Calculated properties

r2SCAN run on Sn3Y4La4GeO2 (space group #38) finished: volume = 26.4 Å³ per atom
GFN1-xTB (tight binding) run on Al2Ga2InP5 (space group #119) finished: bulk modulus = 71 GPa
r2SCAN+U+rVV10 run on O′3-type Co2Na3SbO6 (remark: the magnetic order is undecided) finished: magnetic moment = 0.50 μB per atom
r2SCAN run on Ga2Ir2Co2FeTi (space group #115) finished: volume = 13.2 Å³ per atom
HSEsol run on ZrVNiSi3 (space group Amm2) finished: theoretical band gap = 0.00 eV
r2SCAN+U run on MoZnF5 (space group #14) finished: elastic constant (C46) = -1.8 GPa
r2SCAN+rVV10 run on monoclinic Ta2Se3 (10-1) deposited on tetragonal zirconium silicon sulfide (001) finished: work of separation = 0.32 J/m², shortest distance across = 3.26 Å, contact potential = -0.18 eV
GW (G0W0 from r2SCAN) run on chalcopyrite magnesium silicon nitride finished: theoretical band gap = 5.52 eV; vs experiment: MgSiN2 (Pna21): band gap 5.6 eV (X-ray emission and absorption)
r2SCAN with HSE06 band edges run on AgIn(SO4)2 (space group C2/m), Ag vacancy, in the growth that favours it most (remark: further charges may be stable) finished: formation energy with Fermi level in mid gap = -0.09 eV
HISS run on Cd3NbAu4 (space group P4/mmm) finished: theoretical band gap = 0.00 eV
r2SCAN run on Mg2YSr (space group #123) finished: width of hyperbolic range = 0.00 eV, mean interband ε2 from 800 to 2500 nm = 24
HSE06 run on CoFePt2 (space group #44) finished: magnetic moment = 1.58 μB per atom